Calculated properties

- KBa15Sr7GdAs16 [P1, No. 1]: a learned potential, harmonic, on a structure that the potential relaxed and DFT didn't upper-to-lower edge frequency ratio of the lowest phonon band gap (machine-learning potential, 1 if no gap) 1, MLIP zero-point energy E_ZPE 19.0 meV atom⁻¹, vibrational entropy at 298 K from a machine-learning potential 1844 J/(mol K)